Simulation summary

CdZnSiTe4 (space group I-4) by DFT-r2SCAN → cell volume (14 atoms) 441.1 Å³, volume per atom 31.51 Å³